Simulation summary

compound; symmetry; functional; vibrational entropy at 50 K [J/(mol K)]; vibrational entropy at 100 K [J/(mol K)]; vibrational entropy at 200 K [J/(mol K)]; vibrational entropy at 298 K [J/(mol K)]; vibrational entropy at 600 K [J/(mol K)]; vibrational entropy at 1000 K [J/(mol K)]
barium cadmium pyrophosphate (BaCdP2O7); P-1; DFT-r2SCAN; 23; 70; 154; 221; 372; 499
Pd3TlH; Pm-3m; DFT-r2SCAN; 24.5; 70.0; 136.5; 180.5; 264.0; 327.0
MgZrNi2Sb2; I-42d; DFT-r2SCAN; 12.0; 53.4; 130.2; 184.2; 285.6; 361.2
YScSe3; R3; r²SCAN+rVV10; 19.5; 63.5; 133.0; 179.0; 264.0; 327.0